r²SCAN+rVV10 shifted to the HSE06 gap gives ordered RbI₀.₂Cl₀.₈ (C2/m) a lowest photon energy with direct absorption coefficient α_dir ≥ 1 μm⁻¹ of 5.45 eV, a calculated offset of the absorption onset above the band gap of 0.42 eV, a lowest photon energy with direct absorption coefficient α_dir ≥ 10 μm⁻¹ of 6.42 eV, a linear absorption coefficient (direct transitions, 589 nm) of 0.00 per μm and an ideal solar cell efficiency η (thickness L = 0.5 μm, direct absorption) of 0.0 %.

MACE-MPA-0 (machine-learned potential) gives Bi₃La₄Te (I4/mmm) an incompressibility of 49 GPa.

DFT (r2SCAN) gives Ga₃Rh₄V (P4/mmm) a stiffness coefficient c11 of 324 GPa, a stiffness coefficient c12 of 123 GPa, a stiffness coefficient c13 of 182 GPa, a stiffness coefficient c33 of 265 GPa, a stiffness coefficient c44 of 101 GPa and a stiffness coefficient c66 of 67.0 GPa.

r²SCAN+U predicts that Ca₂Mn₉O₁₃ (P-1) has a 3d-projected electron count per Mn site in the occupied bands of 5.1, an occupied Mn 3d band centre relative to EF of -4.06 eV, a 2p-projected electron count per O site in the occupied bands of 5.2 and an occupied O 2p band centre relative to EF of -4.45 eV.

r²SCAN+rVV10 gives CsS₄TlY₂ (P-6m2) a constant-volume specific heat capacity at 298 K of 0.292 kJ/(kg K).

r²SCAN with HSE06 band edges gives a Mg-on-Al antisite defect in T2-Al₂C₂Mg (P-3m1) (defect formation energy minimized over growth conditions) (remark: further charges may be stable) a formation energy at the VBM for charge state 0 of 1.93 eV and a formation energy at the VBM for charge state -1 of 2.17 eV.

DFT (r2SCAN) predicts that O₁₈Ru₇Sr₂ (P-1) (remark: may be too low, without LO-TO splitting) has a highest phonon frequency ω_max of 769 cm⁻¹.

DFT-LDA gives GeO₄Zr (I4₁/a) a calculated direct band gap of 3.958 eV.

hybrid DFT (HSE06) predicts that K2Na2IrO4 (P21/c) has a calculated minimum direct band gap of 2.56 eV.

DFT (r2SCAN) predicts that Ba2CrS4 (Pnma) has a calculated bandgap energy of 0.54 eV.

r²SCAN+rVV10 gives a neutral Al-on-Ti antisite defect (site 1 of 2) in AlC₂GeTi₄ (P-6m2) (32-atom supercell) a D(E) averaged from about 0.4 eV below to about 0.4 eV above EF of 0.366 states/eV per atom.

DFT (r2SCAN) predicts that LaZnSn (P-6m2) has a volume-normalized absorption cross section of a small nanosphere in water (400–700 nm) of 14 μm²/μm³ and a volume-normalized absorption cross section of a small nanosphere in water (700–1350 nm) of 4.2 μm²/μm³.

DFT (r2SCAN) predicts that B₁₄NaSc (Imma) has a Sc NQCC (absolute value) of 49.0 MHz and a maximum scandium nuclear quadrupole resonance (NQR) frequency of 9.69 MHz.

DFT (r2SCAN) gives FeCo4Ir (P4/mmm) a volume of 11.8 Å³ per atom.

DFT (PBEsol) gives NiAl3 (C2/m) (+1% uniaxial strain along [100]) (remark: without LO-TO splitting) a highest-frequency Γ mode without LO–TO splitting of 396 cm⁻¹.

DFT (r2SCAN) gives the Ca₁₂InZn₅(011) surface (Immm) (terminated by a half layer of In, with Ca beneath) a vertical relaxation of surface indium (negative towards the centre of the slab) of -0.50 angstrom.